First-principles data

crystal, symmetry, method, result
intermetallic Ti4Ir7Co, C2/m, PET-OMat-S (machine-learned potential), conventional cell volume 373.3 Å³; number of formula units Z 2
ordered Ga0.8Al0.2P0.8As0.2, I-4m2, r²SCAN+rVV10, conventional cell volume (20 atoms) 412.4 Å³
calcium aluminum thorium oxide CaAl2ThO6, R32, r²SCAN, unit cell volume (hexagonal axes) 313.2 Å³; number of atoms in the cell 30; volume per atom 10.44 Å³
In4AsSb3, R3m, SevenNet-0 (machine-learned potential), unit-cell volume (hexagonal axes) 834.4 Å³; number of formula units Z 3
Cd6S2Se3Te, P31m, r²SCAN, volume of the unit cell (Z = 1) 343.1 Å³
intermetallic Nb2PtAl3, P6_3/mmc, PET-OMat-S (machine-learned potential), conventional cell volume 190.3 Å³; number of atoms in the cell 12
intermetallic CoCuSn2, P-3m1, GGA-PBE, cell volume V (4 atoms) 74.46 Å³
indium gallium sulfide InGaS3, R3m, r²SCAN, "unit-cell volume (hexagonal axes, 15 atoms) 340.7 Å³"
C13H11Br2N2Sb, Cm, GGA-PBEsol, volume of the unit cell 765.8 Å³; number of formula units Z 2; volume per atom 13.20 Å³
Au2HPS4, P1, PET-OMat-S+D3(BJ) (machine-learned potential), unit cell volume 160.2 Å³; number of formula units Z 1
bismuth ruthenium titanium oxide Bi2RuTiO6, C2/m, r²SCAN, unit cell volume (20 atoms) 254.4 Å³
type-I clathrate Cu3Ba4Ge20, -, BEEF-vdW, volume of the conventional unit cell (54 atoms) 1295 Å³
Be3Zn2Si5N10, Pna2_1, HSE06, volume of the conventional unit cell 724.8 Å³; number of atoms in the cell 80; volume per atom 9.060 Å³
intermetallic Ti6NbAl5, P2/m, r²SCAN, volume of the conventional unit cell 195.9 Å³; number of formula units Z 1; volume per atom 16.32 Å³
cerium nickel neptunium oxide CeNiNpO6, P-31c, r²SCAN+U, cell volume 241.0 Å³; number of atoms in the cell 18; volume per atom 13.39 Å³
CdZn3Mg2Se2Te4, C2, GGA-PBEsol, unit cell volume (Z = 2) 682.7 Å³
layered RhLiO2, R-3m, r²SCAN, unit cell volume (hexagonal axes) 112.8 Å³; number of formula units Z 3
GeO, P6_3mc, r²SCAN+rVV10+SOC, cell volume (8 atoms) 126.0 Å³
lead tin sulfide PbSn4S5, I4/mmm, optB88-vdW, cell volume 525.6 Å³; number of atoms in the cell 20; volume per atom 26.28 Å³
tin oxide Sn2O, C2, r²SCAN+rVV10, cell volume (Z = 52) 3655 Å³
iron tungsten phosphide FeWP2, P6_3/mmc, PET-OMat-S (machine-learned potential), cell volume (8 atoms) 106.1 Å³
cadmium zinc telluride CdZnTe2, P3m1, PET-OMAD-S+D3(BJ) (machine-learned potential), cell volume V 119.5 Å³; number of formula units Z 1
PtAsSe, P2_13, r²SCAN+rVV10, unit-cell volume 228.7 Å³; number of formula units Z 4
zirconium nitride Zr4N3, C2/m, HISS, volume of the conventional unit cell (Z = 2) 190.5 Å³; volume per atom 13.60 Å³
intermetallic GdTaRu2, Fm-3m, r²SCAN, cell volume V 279.4 Å³; number of atoms in the cell 16
HfZrV2Se8, P2/m, rev-vdW-DF2, cell volume V 268.1 Å³; number of atoms in the cell 12; volume per atom 22.34 Å³
cesium strontium telluride Cs2SrTe2, Ibam, r²SCAN, conventional cell volume (Z = 4) 1089 Å³
intermetallic YCdCu, I4mm, optB88-vdW, cell volume 124.1 Å³; number of atoms in the cell 6
ThCs3O3I, P6_3/m, r²SCAN, unit-cell volume (16 atoms) 589.4 Å³
lithium ytterbium iron fluoride LiYbFeF6, P-1, r²SCAN+U, cell volume V (Z = 2) 221.6 Å³; volume per atom 12.31 Å³
sodium lanthanum hafnium oxide NaLaHf2O6, I-42m, r²SCAN, unit cell volume (20 atoms) 263.4 Å³
intermetallic Cu3Zn2, R-3m, PET-MAD-S 1.6 (machine-learned potential), "unit cell volume (hexagonal axes, 15 atoms) 186.7 Å³; volume per atom 12.45 Å³"